| formula | space group | functional | remark | theoretical onset above band gap [eV] | onset of direct absorption at 10 per μm [eV] | direct absorption at 589 nm [per μm] | efficiency of an ideal solar cell 0.5 μm thick by direct absorption [%] |
|---|---|---|---|---|---|---|---|
| Ba8As4OF2 | I4/mmm, tetragonal | r²SCAN+rVV10 shifted to the HSE06 gap | - | 0.25 | 2.69 | 5.0 | 25.5 |
| CsTm2Cu3Se5 | Cmcm, orthorhombic | r²SCAN shifted to the HSE06 gap | 4f levels left out | 0.29 | 2.84 | 0.00 | 12.6 |
| K3TlCe2Se6 | C2/m | r²SCAN+rVV10 shifted to the HSE06 gap | - | 0.15 | 1.81 | 11 | 27.5 |
| P2Se | P2_1/m, monoclinic | r²SCAN+rVV10 shifted to the HSE06 gap | - | 0.28 | 1.00 | 30 | 17.3 |
| Ba2HfS4 | I4/mmm, tetragonal | r²SCAN+rVV10 shifted to the HSE06 gap | - | 0.28 | 2.91 | 1.5 | 17.1 |
| NaAuO | I4/mmm, tetragonal | r²SCAN shifted to the HSE06 gap+SOC | - | 0.48 | 3.13 | 0.00 | 10.6 |
| ZnMnCl6 | P-31m, trigonal | r²SCAN+U+rVV10 shifted to the HSE06 gap | - | 0.23 | 2.46 | 0.00 | 14.3 |
| Ba2MgAsP | Cmc21 | r²SCAN+rVV10 shifted to the HSE06 gap | - | 0.25 | 2.39 | 3.9 | 20.9 |
| LiScGeS3 | P2_1/m, monoclinic | r²SCAN+rVV10 shifted to the HSE06 gap | - | 0.12 | 2.88 | 1.3 | 19.9 |
| AgIn4GaSe8 | P-42m, tetragonal | r²SCAN+rVV10 shifted to the HSE06 gap | - | 0.15 | 2.83 | 4.3 | 27.5 |
| NaPb2PuO6 | R3, rhombohedral | r²SCAN shifted to the HSE06 gap | - | 0.13 | 2.90 | 0.00 | 11.3 |
| La2SiBr2 | P-3m1, trigonal | r²SCAN+rVV10 shifted to the HSE06 gap | - | 0.13 | 0.84 | 29 | 18.0 |
| Bi3SnO7 | C2221 | r²SCAN shifted to the HSE06 gap | - | 0.07 | 0.76 | 9.6 | 21.3 |
| BiCrBr6 | C2 | r²SCAN+U+rVV10 shifted to the HSE06 gap | - | 0.32 | 3.33 | 0.00 | 5.7 |
| KLaPo2 | R-3m, rhombohedral | r²SCAN shifted to the HSE06 gap+SOC | - | 0.79 | 2.13 | 8.1 | 11.9 |
| TlPbBr3 | R3c, rhombohedral | r²SCAN shifted to the HSE06 gap+SOC | - | 0.04 | 3.06 | 0.00 | 16.1 |